SrPdZnGa (R3m) by r2SCAN → energy above hull 51 meV/atom, cohesive energy 3.11 eV/atom, states at Fermi level 0.46 per eV per atom, unenhanced Sommerfeld coefficient 4.28 mJ/(mol K²), density 6.00 g/cm³
tetragonal Y2Pd9Ag (P4/mmm) by r2SCAN → energy above hull 20 meV/atom, cohesive energy 4.58 eV/atom, states at Fermi level 0.80 per eV per atom, unenhanced Sommerfeld coefficient 22.6 mJ/(mol K²), density 10.34 g/cm³
tetragonal VZrCN (I41md), cell parameters taken from VNbCN by PBEsol+DMFT → electronic heat capacity coefficient γ 7.376 mJ/(mol K²)
tetragonal Ir4CoAl5 (110) surface (P4/mmm), film thickness 6.3 Å by PBEsol+DMFT → electronic heat capacity coefficient γ 14.67 mJ/(mol K²)
orthorhombic CsCoS2 (Immm), -2.25% isotropic strain within the (100) plane by PBEsol+DMFT → electronic heat capacity coefficient γ 18.560 mJ/(mol K²)
triclinic Pd2Au13 (P-1) by r2SCAN → energy above hull 3 meV/atom, cohesive energy 3.56 eV/atom, states at Fermi level 0.28 per eV per atom, unenhanced Sommerfeld coefficient 10.1 mJ/(mol K²), density 17.9 g/cm³, formation energy with spin-orbit coupling -0.051 eV/atom
tetragonal MnW5Si2 (P-4m2) by PBEsol+DMFT → electronic heat capacity coefficient γ 11.248 mJ/(mol K²)
orthorhombic TaVPt6 (Cmmm) by PBEsol+DMFT → electronic heat capacity coefficient γ 17.240 mJ/(mol K²)
monoclinic NiWSe4 (P2/c) by PBEsol+DMFT → electronic heat capacity coefficient γ 10.926 mJ/(mol K²)
orthorhombic CrPd4Pt (Pmmm) by r2SCAN → energy above hull 58 meV/atom, cohesive energy 4.37 eV/atom, states at Fermi level 1.45 per eV per atom, unenhanced Sommerfeld coefficient 20.52 mJ/(mol K²), density 12.58 g/cm³, formation energy with spin-orbit coupling -0.107 eV/atom
monoclinic NiGe3Se2Te2 (Cm) by PBEsol+DMFT → electronic heat capacity coefficient γ 13.488 mJ/(mol K²)
orthorhombic Cu2GeTeSe2 (Imm2) by r2SCAN → energy above hull 11 meV/atom, cohesive energy 3.40 eV/atom, states at Fermi level 0.03 per eV per atom, unenhanced Sommerfeld coefficient 0.36 mJ/(mol K²), density 5.79 g/cm³, formation energy with spin-orbit coupling -0.233 eV/atom
RuCoSi (P4/nmm), +3% biaxial strain in the (001) plane by PBEsol+DMFT → electronic heat capacity coefficient γ 14.814 mJ/(mol K²)
tetragonal Ag3MnS4 (I-42m) by r2SCAN → isochoric heat capacity (50 K) 77.6 J/(mol K), isochoric heat capacity (100 K) 128.0 J/(mol K), isochoric heat capacity (200 K) 171.2 J/(mol K), isochoric heat capacity (298 K) 185.6 J/(mol K), isochoric heat capacity (600 K) 196.0 J/(mol K), isochoric heat capacity (1000 K) 198.4 J/(mol K)
cubic Ag3TaTe4 (P-43m) by r2SCAN, harmonic → ratio of the lowest phonon gap's upper edge to its lower (1 if there is no gap) by r2SCAN 1.13, zero-point energy by r2SCAN 20.2 meV per atom, vibrational entropy at 298 K by r2SCAN 368.0 J/(mol K)
orthorhombic BiGeS4 (P21212) by PET-MAD, harmonic, on a structure that the potential relaxed and DFT didn't → ratio of the lowest phonon gap's upper edge to its lower (1 if there is no gap) by a learned potential 1.1, zero-point energy by a learned potential 36.6 meV per atom, vibrational entropy at 298 K by a learned potential 206.4 J/(mol K)
tetragonal Pt6InGe (P4/mmm) by r2SCAN → energy above hull 48 meV/atom, cohesive energy 5.39 eV/atom, states at Fermi level 0.50 per eV per atom, unenhanced Sommerfeld coefficient 9.52 mJ/(mol K²), density 17.99 g/cm³, formation energy with spin-orbit coupling -0.314 eV/atom
orthorhombic BaMgTe2 (Pnma) by r2SCAN+rVV10 → vibrational entropy (50 K) 35.2 J/(mol K), vibrational entropy (100 K) 82.0 J/(mol K), vibrational entropy (200 K) 142.8 J/(mol K), vibrational entropy (298 K) 180.8 J/(mol K), vibrational entropy (600 K) 249.6 J/(mol K), vibrational entropy (1000 K) 300.4 J/(mol K)
hexagonal RbNa6Hg4 (P-6m2) by r2SCAN → energy above hull 19 meV/atom, cohesive energy 1.01 eV/atom, states at Fermi level 0.44 per eV per atom, unenhanced Sommerfeld coefficient 11.3 mJ/(mol K²), density 4.98 g/cm³, formation energy with spin-orbit coupling -0.220 eV/atom
monoclinic Sr3Sc2HfAs6 (C2/m) by r2SCAN+rVV10 → energy above hull 84 meV/atom, cohesive energy 4.61 eV/atom, states at Fermi level 0.40 per eV per atom, unenhanced Sommerfeld coefficient 11.4 mJ/(mol K²), density 5.47 g/cm³, formation energy with spin-orbit coupling -1.334 eV/atom
tetradymite-type Sb2Te2Se, element: Sb by r2SCAN+rVV10, harmonic → ratio of the lowest phonon gap's upper edge to its lower (1 if there is no gap) by r2SCAN 1, zero-point energy by r2SCAN 17.6 meV per atom, vibrational entropy at 298 K by r2SCAN 235.0 J/(mol K), mean frequency of Sb's vibrations by r2SCAN 92 cm⁻¹, mean force constant of Sb by r2SCAN 74 N/m, root-mean-square displacement of Sb along one axis at 0 K by r2SCAN 0.0439 Å
SrRhZn, (100)-oriented film, thickness t ≈ 9 Å (ordered-cell indices) by PBEsol+DMFT → electronic heat capacity coefficient γ 2.493 mJ/(mol K²)
orthorhombic WAl2 (Cmcm) by r2SCAN → energy above hull 53 meV/atom, cohesive energy 5.18 eV/atom, states at Fermi level 0.25 per eV per atom, unenhanced Sommerfeld coefficient 1.77 mJ/(mol K²), density 8.77 g/cm³, formation energy with spin-orbit coupling -0.115 eV/atom
Ti9C2N4 (P-3c1) by r2SCAN → energy above hull 104 meV/atom, cohesive energy 6.44 eV/atom, states at Fermi level 0.68 per eV per atom, unenhanced Sommerfeld coefficient 24.2 mJ/(mol K²), density 4.97 g/cm³